DFT results

We ran SCAN on B2 GaRu [Pm-3m] and found that its net magnetisation per formula unit is 0.00 Bohr magnetons.
When TlHgCa₂ [Fm-3m] is calculated with DFT (r2SCAN), the net magnetisation per formula unit is 0.00 Bohr magnetons.
When ZrTaN3 [Cm] is calculated with DFT (r2SCAN), the net magnetisation per formula unit is 0.00 Bohr magnetons.
We ran MGGAC on Cu₂YO₄ [I4₁/a] (remark: other calculations of this phase find no net moment) and found that its net magnetisation per formula unit is 1.00 Bohr magnetons.
We ran DFT (r2SCAN) on Ni₆NbHf [P-6m2] and found that its net magnetisation per formula unit is 0.00 Bohr magnetons.
We ran DFT (r2SCAN) on IrScO₄ [P2₁/c] and found that its net magnetisation per formula unit is 0.00 Bohr magnetons.
We ran DFT (PBEsol) on L12 PtFe₃ and found that its net magnetisation per formula unit is 7.90 Bohr magnetons.
We ran DFT (r2SCAN) on HgSr₂F₆ [P-62m] and found that its net magnetisation per formula unit is 0.00 Bohr magnetons.